Within r²SCAN+U, Mn2VO5 (space group C2/c) (at 300 K) is found to have a median mean free path of heat carriers of 8.1 nm, a median group velocity of heat-carrying phonons of 3.0 km/s and a median relaxation time of heat-carrying phonons of 2.9 ps.

SrIrGaAl₃ (space group Pmma) was studied in r²SCAN, where its average net Bader charge per Sr atom equals 1.31 e, its average net Bader charge per Ir atom equals -4.34 e, its average net Bader charge per Ga atom equals -0.56 e and its average net Bader charge per Al atom equals 1.20 e.

Ti₄TaC₅ (space group I4/m) (under 15 GPa pressure) was studied in LDA, where its density of states within about 0.2 eV of the Fermi energy equals 0.218 states/eV per atom.

Hg₃NbF₆ (space group P3̄1m) was studied in r²SCAN+rVV10, where its heat of formation equals -2.34 eV/atom.

Li₂AgF₃ (space group P3̄m1) (under 6 GPa pressure) was studied in PBEsol, where its m_e* equals 1.09 mₑ.

MgTa₅C₆ (space group C2/m) was studied in r²SCAN, where its average Bader volume of Mg equals 4.5 Å^3, its average Bader volume of Ta equals 10.7 Å^3 and its average Bader volume of C equals 12.5 Å^3.

Within r²SCAN, Sr₃Zn₃Bi (space group P6₃/m) is found to have a N_4d(E_F) of Sr in states/(eV·Sr atom) of 0.49, a N_3d(E_F) of Zn in states/(eV·Zn atom) of 0.006, a N_6s(E_F) of Bi in states/(eV·Bi atom) of 0.015 and a N_6p(E_F) of Bi in states/(eV·Bi atom) of 0.076.

Within SevenNet-l3i5+D3(BJ) (machine-learned potential), Ca₂CdO₃ (space group Immm) is found to have a heat of formation of -2.46 eV/atom.